DFT results

Q: What does MACE-MPA-0 (machine-learned potential) give for Y3PtZn2 (P4/mmm)?
A: The formation energy is -0.66 eV per atom.

Q: What does DD-RSH-CAM give for a lithium interstitial in ZrF4 (P2_1/c) (remark: further charges may be stable)?
A: The transition level above valence band (+1/0) is 9.65 eV and the transition level below conduction band (+1/0) is 1.54 eV.

Task: estimate the r2SCAN+rVV10 result for BaGa2Se4 (Cccm) (at 300 K).
Answer: frequency below which heat is carried in 100 nm grains (50%) 47 cm-1 and frequency below which heat is carried in 100 nm grains (90%) 143 cm-1

Task: estimate the DFT (r2SCAN) result for BaCd2Ge2 (I4/mmm).
Answer: vibrational free energy (50 K) 18 meV/atom, vibrational free energy (100 K) 11 meV/atom, vibrational free energy (200 K) -19 meV/atom, vibrational free energy (298 K) -60 meV/atom, vibrational free energy (600 K) -231 meV/atom and vibrational free energy (1000 K) -517 meV/atom

Task: estimate the r2SCAN+U result for Ca3Fe2O6 (I4/mmm).
Answer: highest mode slope 4.7 cm-1/GPa, highest mode Gruneisen parameter 0.90, least Gruneisen parameter of modes from 50 cm-1 0.63 and bulk modulus 133 GPa

Task: estimate the DFT (r2SCAN) result for AgBiSF2 (Cmcm).
Answer: electronic permittivity 4.92, ionic permittivity 53.7, refractive index 2.22, birefringence 0.174, reflectance below the gap 0.143 and electronic polarisability 13.3 Å³ per formula unit

Task: estimate the hybrid DFT (HSE06) result for CaLa2Ga3 (P4/mmm) (+1.2% uniaxial strain along [001]).
Answer: lowest optical phonon at the zone centre (negative if imaginary) 59.54 cm⁻¹

Q: What does r2SCAN+U give for 6H-BaFeO3 (remark: has imaginary modes; may be too low, without LO-TO splitting)?
A: The highest phonon frequency is 601 cm-1.

Task: estimate the r2SCAN with spin–orbit coupling result for enargite Cu3AsS4 (remark: The undoped crystal's own electrons and holes change the coefficient by 10 μV/K or more up to 10¹⁸ per cm³ at 300 K, up to 10²⁰ at 600 K and up to 10²⁰ at 900 K, and the second set's often at heavier doping and lower temperature too. Those values, of which some even have their sign reversed, hang on the gap, and on giving electrons and holes the same relaxation time. r2SCAN usually makes a gap too narrow. HSE06 gives these bands a gap of 0.94 eV).
Answer: undoped Seebeck coefficient (300 K) -227 μV/K, undoped Seebeck coefficient (600 K) -99 μV/K and undoped Seebeck coefficient (900 K) -31 μV/K

Task: estimate the r2SCAN, against HSE06's band edges result for Ni on Cu's site in CuGeON (Pmc21).
Answer: defect's donor level, below the conduction-band bottom 2.11 eV, defect's deepest level, from the nearer band edge 0.44 eV and dopant acceptor level above the valence-band top 1.87 eV

Q: What does DFT (r2SCAN) give for YZrB4 (P6/mmm) (remark: metallic, and in good metals electrons carry most of the heat)?
A: The electronic thermal conductivity by Wiedemann Franz at 300 K is 80 W/(m K), the bulk over shear modulus is 1.00, the longitudinal sound speed is 9.21 km/s, the transverse sound speed is 6.02 km/s, the mean sound speed is 6.60 km/s, the Debye temperature is 880 K and the minimum lattice thermal conductivity is 2.4 W/(m K).

Q: What does DFT (r2SCAN) give for TiBiSb (Fmmm)?
A: The mean Bader basin volume (Ti) is 12.5 Å³, the mean Bader basin volume (Bi) is 28.0 Å³ and the mean Bader basin volume (Sb) is 28.3 Å³.

Q: What does DFT (r2SCAN) give for ScGaO3 (Pnma)?
A: The formation energy is -2.92 eV per atom.

Task: estimate the r2SCAN+rVV10 result for C10H5FO3 (P-1).
Answer: nearest neighbours (C–H) 1.08 Å, nearest neighbours (C–O) 1.21 Å, nearest neighbours (C–F) 1.35 Å and nearest neighbours (C–C) 1.36 Å

Task: estimate the r2SCAN+rVV10 result for Rb3CaCe3Se8 (R-3m).
Answer: volume 33.3 Å³ per atom

Q: What does r2SCAN with spin–orbit coupling give for electrons as charge carriers in Te2Se (P6_3mc) (remark: The undoped crystal's own electrons and holes change the coefficient by 10 μV/K or more up to 10¹⁹ per cm³ at 600 K and up to 10²⁰ at 900 K, and the second set's often at heavier doping and lower temperature too. Those values hang on the gap, and on giving electrons and holes the same relaxation time. r2SCAN usually makes a gap too narrow. HSE06 gives these bands a gap of 0.41 eV)?
A: The Seebeck coefficient at 600 K (doping 1e+18 per cm³) is -103 μV/K, the Seebeck coefficient at 600 K (doping 1e+19 per cm³) is -229 μV/K, the Seebeck coefficient at 600 K (doping 1e+20 per cm³) is -148 μV/K and the Seebeck coefficient at 600 K (doping 1e+21 per cm³) is -52 μV/K.